Computed values

compound & space group & theory & volume of the conventional unit cell (10 atoms) [Å³] \\
\hline
ordered NaIn$_{0.5}$Al$_{0.5}$Cl$_{3}$ & #123 & PBEsol & 276.7 \\